r2SCAN gives Ag1 Ba2 Sn3 (Fmmm) (remark: metallic, and in good metals electrons carry most of the heat) a bulk/shear modulus ratio of 1.56, a longitudinal sound velocity of 3.48 km s⁻¹, a transverse acoustic velocity of 2.05 km s⁻¹, a mean sound velocity v<sub>m</sub> of 2.27 km s⁻¹, a T<sub>D</sub> of 209 K and a κ<sub>min</sub> of 0.40 W/mK.

HSE06 gives Na3 Te4 V1 (R3m) (P = 4.5 GPa) a calculated energy band gap of 0.6 eV.